compound; symmetry; method; result
triclinic Au1 Ge12 P3 Si16; P1; r2SCAN; "elastic stiffness C45 11.4 GPa; elastic stiffness C46 -5.1 GPa; elastic stiffness C56 -1.7 GPa"
Sr2Co2P2N; C2/m; r2SCAN; "elastic stiffness C44 47.5 GPa; elastic stiffness C55 48.9 GPa; elastic stiffness C66 52.2 GPa; elastic stiffness C15 -7.7 GPa; elastic stiffness C25 15.4 GPa; elastic stiffness C35 -13.5 GPa"
Ti4C2PS; P-6m2; r2SCAN; "elastic stiffness C11 346 GPa; elastic stiffness C12 97.8 GPa; elastic stiffness C13 117 GPa; elastic stiffness C33 382 GPa; elastic stiffness C44 173 GPa"
tetragonal Al2 Ti1 V1; I4/mmm; r2SCAN; "elastic stiffness C11 150 GPa; elastic stiffness C12 120 GPa; elastic stiffness C13 78.1 GPa; elastic stiffness C33 182 GPa; elastic stiffness C44 127 GPa; elastic stiffness C66 110 GPa"
LaCrSi; Pnma; r2SCAN; "elastic stiffness C11 154 GPa; elastic stiffness C12 35.0 GPa; elastic stiffness C13 42.6 GPa; elastic stiffness C22 139 GPa; elastic stiffness C23 47.9 GPa; elastic stiffness C33 92.1 GPa"
monoclinic As1 Ba3 Sb1; P2₁/c; r2SCAN+rVV10; "elastic stiffness C11 62.8 GPa; elastic stiffness C12 18.3 GPa; elastic stiffness C13 17.0 GPa; elastic stiffness C22 49.9 GPa; elastic stiffness C23 21.5 GPa; elastic stiffness C33 36.8 GPa"
MnPd5Si; P4/mmm; r2SCAN; "elastic stiffness C11 229 GPa; elastic stiffness C12 144 GPa; elastic stiffness C13 129 GPa; elastic stiffness C33 235 GPa; elastic stiffness C44 66.1 GPa; elastic stiffness C66 95.1 GPa"
triclinic C₂₈H₂₈Cl₂Sn₂; P1̄; r2SCAN+rVV10; "elastic stiffness C45 -2.0 GPa; elastic stiffness C46 -2.3 GPa; elastic stiffness C56 -1.3 GPa"
orthorhombic Ge5 Pd3 Yb2; Ibam; r2SCAN; "elastic stiffness C11 153 GPa; elastic stiffness C12 89.8 GPa; elastic stiffness C13 73.7 GPa; elastic stiffness C22 147 GPa; elastic stiffness C23 85.7 GPa; elastic stiffness C33 133 GPa"
Ba5Ca; C2/m; r2SCAN; "elastic stiffness C11 14.1 GPa; elastic stiffness C12 7.2 GPa; elastic stiffness C13 6.0 GPa; elastic stiffness C22 13.5 GPa; elastic stiffness C23 7.9 GPa; elastic stiffness C33 13.4 GPa"
CaBiO3; C2/c; r2SCAN; "elastic stiffness C11 208 GPa; elastic stiffness C12 80.9 GPa; elastic stiffness C13 94.0 GPa; elastic stiffness C22 193 GPa; elastic stiffness C23 92.1 GPa; elastic stiffness C33 157 GPa"
orthorhombic Al4 Ni1 Sr1; Pmma; r2SCAN; "elastic stiffness C11 151 GPa; elastic stiffness C12 42.7 GPa; elastic stiffness C13 17.1 GPa; elastic stiffness C22 157 GPa; elastic stiffness C23 41.6 GPa; elastic stiffness C33 68.4 GPa"
tetragonal P2 Ru1 Sr1 Ti1; I4̄m2; r2SCAN; "elastic stiffness C11 133 GPa; elastic stiffness C12 95.6 GPa; elastic stiffness C13 63.9 GPa; elastic stiffness C33 103 GPa; elastic stiffness C44 30.2 GPa; elastic stiffness C66 45.6 GPa"
hexagonal Ge1 Mg2 Ni3; P6₃/mmc; r2SCAN; "elastic stiffness C11 243 GPa; elastic stiffness C12 72.2 GPa; elastic stiffness C13 70.7 GPa; elastic stiffness C33 273 GPa; elastic stiffness C44 57.3 GPa"
orthorhombic Ag1 In1 Zn6; Pmm2; r2SCAN; "elastic stiffness C44 28.1 GPa; elastic stiffness C66 18.4 GPa"
hexagonal Nb1 P1 V1; P6̄2m; r2SCAN; "elastic stiffness C11 375 GPa; elastic stiffness C12 163 GPa; elastic stiffness C13 153 GPa; elastic stiffness C33 354 GPa; elastic stiffness C44 149 GPa"